[DFT (r2SCAN)] BaNb2O6 [Pmma] (remark: doubtful): direction-averaged hole mass m_h (harmonic mean) = 2.117 m₀
[DFT (r2SCAN)] Y₃MgC [#221], [110] axis strained uniaxially by +2%: softest optical mode frequency at q = 0 (negative if unstable) = 99.17 cm-1
[r2SCAN+rVV10] Bi(0001) on YVO4(100) (zircon structure) (remark: this method failed a lab check: a work of adhesion's change between two substrates): separation work = 0.33 J/m2, metal–substrate work of adhesion W_a (not exceeding 2σ_metal) = 0.33 J/m2
[hybrid DFT (HSE06)] CaZr(BO3)2 [R-3]: ε_inf = 3.14, optical refractive index = 1.77, Δn = 0.128, optical reflectivity at photon energies below E_g = 0.078, electronic dipole polarizability = 11.3 Å³ per formula unit
[DFT (r2SCAN)] Y₆GeAs₂S₃ [#12]: Y–Ge nearest-neighbor distance = 2.82 Å, Y–As nearest-neighbor distance = 2.84 Å, Y–S nearest-neighbor distance = 2.85 Å
[DFT (PBEsol)] KYCu2P2 [P-3m1]: 300 K nanowire resistivity for a square cross section 8 nm on a side = 55.7 uOhm cm
[hybrid DFT (HSE06)] VSbO₅ [#15]: softest optical mode frequency at q = 0 (negative if unstable) = 37.53 cm-1
[DFT (r2SCAN)] GaPtSc [#62]: ΔE_f = -1.15 eV per atom
[r2SCAN+rVV10] ZrSc₄Sb₅ [#71]: CIELAB lightness L* = 72, CIELAB red-green coordinate a* = 0.00, CIELAB yellow-blue coordinate b* = 0.00, CIELAB chroma = 0.00
[hybrid DFT (HSE06)] In2GaAl3P6 [P3m1], Si substituting for In (site 1 of 2), 1 in 6: calculated largest energy gap near the Fermi level = 1.785 eV, calculated occupied-unoccupied gap = 0.000 eV
[MS1] MnCd₃S₃Se [#38]: highest spin magnetic moment among all atomic sites = 4.420 μB
[DFT (r2SCAN)] Ga₃Pd₄MgY₂ [#115]: worst-axis resistivity scaling figure of merit ρ_0 × λ = 17.7 ×10⁻¹⁶ Ω m²
[DFT (r2SCAN)] NaLaC₂O₆ [#26]: valence-band separation E_v1 − E_v2 = 0.00 eV
[DFT (r2SCAN)] Y2Pd2In [Immm]: bare conduction-electron plasma energy E_p = 4.09 eV, lowest principal unscreened plasma frequency = 2.70 eV, lowest plasmon energy = 11.84 eV, plasmonic FOM (−Re ε/Im ε) at 633 nm = 0.44, solar-weighted absorptance of an optically thick sample = 42 %, daylight transmission at 10 nm thickness = 38 %
[B3LYP] Fe₂Ca₃Si₃O₁₂ garnet: calculated band gap = 3.85 eV
[DFT (r2SCAN)] Hf2PdAg3 [P4mm]: ΔE_f = -0.24 eV per atom
[r2SCAN shifted to the HSE06 gap] LuAg5F8 [I-4]: refractive index n (λ → ∞) = 1.80, ε_inf = 3.25, n(589 nm) = 1.84, Δn(λ → ∞) = 0.005, birefringence (λ = 589 nm) = 0.010, photon energy at which the direct absorption coefficient reaches 1 μm⁻¹ = 3.21 eV
[HSEsol] BiRh₆Mg₅, slab model of the (010) surface, thickness ≈ 13 Å, indexed as {110} in the underlying cubic cell: calculated band gap = 0.00 eV
[G₀W₀@PBEsol] Al₂CaSi₂ [#164], start: PBEsol: electron lifetime at 2 eV (G0W0 on PBEsol) = 9.7 fs, electron λ_inel (2 eV, G₀W₀ on PBEsol) = 6.2 nm, hole lifetime at 2 eV (G0W0 on PBEsol) = 6.1 fs, hole inelastic mean free path at 2 eV (G0W0 on top of PBEsol) = 3.2 nm, electron λ_inel (5 eV, G₀W₀ on PBEsol) = 1.5 nm
[DFT (r2SCAN)] Ta₃C [#59]: worst-axis resistivity scaling figure of merit ρ_0 × λ = 31.3 ×10⁻¹⁶ Ω m²
[DFT (r2SCAN)] MoY₂O₆ [#136]: static dielectric constant = 33.2
[hybrid DFT (HSE06)] VSe₅ [#63]: calculated band gap = 0.00 eV
[r2SCAN with HSE06 band edges] Ca₂SrO₃ [#164], Cl-on-O substitution (Cl_O), 1b (0, 0, 0.5): charge-state transition level (+/0) referenced to the VBM = 4.97 eV, charge-state transition level (+/0) under the CBM = 0.03 eV
[DFT (r2SCAN)] AmNa₅O₆ [#12]: elastic stiffness constant C44 = 30.5 GPa, elastic stiffness constant C55 = 41.9 GPa, elastic stiffness constant C66 = 43.2 GPa, elastic stiffness constant C15 = 11.7 GPa, elastic stiffness constant C25 = -1.9 GPa, elastic stiffness constant C35 = 3.4 GPa